Simulation summary

Compound  Symmetry  Method  Bulk modulus B [GPa]
K$_3$WOS$_3$Cl  Pca2$_1$  r2SCAN+rVV10  22
TiPdZn6  Amm2  r2SCAN meta-GGA  114
Zr$_2$CuP  P2$_1$/m  r2SCAN meta-GGA  153
Pb$_2$NiF$_6$  P$\bar{3}$  BEEF-vdW  47
Fe2TeO6  P42/mnm  r2SCAN+U  203
MnAlB4  P6/mmm  r2SCAN meta-GGA  183
BaCuO$_2$(O$_2$)  P$\bar{1}$  r2SCAN+U  48
CSi4  C2/m  PET-OMAD-S (machine-learned potential)  117